First-principles data

Q: What does r²SCAN+rVV10 give for chalcopyrite ZnSiAs2?
A: The calculated energy gap is 1.36 eV.
Experiment gives ZnSiAs2 (I-42d) a band gap of 1.7 eV (chalcopyrite, 300 K, direct).

Task: estimate the DFT (r2SCAN) result for Ca2Pt4InGe3 (#115).
Answer: calculated energy gap 0.00 eV